{"compound": "SrSn3Se4", "space_group": "Pm-3m", "method": "r²SCAN+rVV10", "volume of the unit cell [Å³]": 223.0, "number of atoms in the cell": 8}
{"compound": "Hf2ZrPd2Cu2As4", "space_group": "#6", "method": "r2SCAN", "volume of the unit cell [Å³]": 192.7, "number of formula units Z": 1}
{"compound": "Cd(HF)(AsF6)2", "space_group": "#14", "method": "PBE0", "volume of the unit cell [Å³]": 960.8, "number of formula units Z": 4}
{"compound": "Ba2NiPdH6", "space_group": "Fm-3m", "method": "r2SCAN", "volume of the unit cell [Å³]": 482.0, "number of atoms in the cell": 40}
{"compound": "AgGaSiTe4", "space_group": "I-4", "method": "r²SCAN+rVV10", "volume of the unit cell (14 atoms) [Å³]": 434.1, "volume per atom [Å³]": 31.01}
{"compound": "Y7PS5", "space_group": "#12", "method": "r2SCAN", "volume of the unit cell (52 atoms) [Å³]": 1154}
{"compound": "aluminum orthotantalate (AlTaO4)", "space_group": "#60", "method": "PET-OMat-S (machine-learned potential)", "volume of the unit cell [Å³]": 247.0, "number of atoms in the cell": 24}
{"compound": "Ni2TeO6", "space_group": "#136", "method": "MACE-MPA-0 (machine-learned potential)", "volume of the unit cell (18 atoms) [Å³]": 194.4}
{"compound": "Lu4SiGe3O14", "space_group": "#166", "method": "r²SCAN+D3(BJ)", "volume of the unit cell (hexagonal axes) [Å³]": 687.6, "number of formula units Z": 3}
{"compound": "rock-salt VN", "space_group": "Fm-3m", "method": "PET-OMat-S (machine-learned potential)", "volume of the unit cell (Z = 4) [Å³]": 70.22}
{"compound": "Ta3Nb", "space_group": "Fm-3m", "method": "r2SCAN", "volume of the unit cell (16 atoms) [Å³]": 288.7, "volume per atom [Å³]": 18.04}
{"compound": "MoRh5", "space_group": "P-62m", "method": "r²SCAN+SOC", "volume of the unit cell [Å³]": 83.56, "number of formula units Z": 1}
{"compound": "Mg2InGaO5", "space_group": "#186", "method": "r2SCAN", "volume of the unit cell [Å³]": 209.9, "number of formula units Z": 2, "volume per atom [Å³]": 11.66}
{"compound": "CsCr2F11", "space_group": "#23", "method": "r²SCAN+U", "volume of the unit cell (Z = 2) [Å³]": 473.2}
{"compound": "Lu2NiPd", "space_group": "#225", "method": "r2SCAN", "volume of the unit cell [Å³]": 301.3, "number of atoms in the cell": 16}
{"compound": "BaCu2InS4", "space_group": "I-42m", "method": "PBEsol", "volume of the unit cell (16 atoms) [Å³]": 343.0}
{"compound": "CsTcO4", "space_group": "I41/a", "method": "PBE", "volume of the unit cell [Å³]": 547.7, "number of atoms in the cell": 24, "volume per atom [Å³]": 22.82}
{"compound": "CsMgI3", "space_group": "P63/mmc", "method": "r2SCAN", "volume of the unit cell [Å³]": 419.8, "number of atoms in the cell": 10}
{"compound": "A-site-ordered perovskite YCr4Cu3O12", "method": "PBEsol", "volume of the unit cell [Å³]": 372.8, "number of formula units Z": 2}
{"compound": "bcc vanadium metal", "method": "PBEsol", "volume of the unit cell [Å³]": 25.89, "number of atoms in the cell": 2}
{"compound": "ordered Ga0.25Al0.75N", "space_group": "#156", "method": "PET-MAD-S 1.6 (machine-learned potential)", "volume of the unit cell (8 atoms) [Å³]": 85.28, "volume per atom [Å³]": 10.66}
{"compound": "Li2Pd3B", "space_group": "P4332", "method": "r²SCANh", "volume of the unit cell [Å³]": 308.9, "number of formula units Z": 4}
{"compound": "PtIr2(NH3)10Cl10", "space_group": "#12", "method": "r²SCAN+rVV10", "volume of the unit cell (106 atoms) [Å³]": 1134, "volume per atom [Å³]": 10.70}
{"compound": "Zn2SbTe", "space_group": "#187", "method": "WC", "volume of the unit cell [Å³]": 89.27, "number of atoms in the cell": 4, "volume per atom [Å³]": 22.32}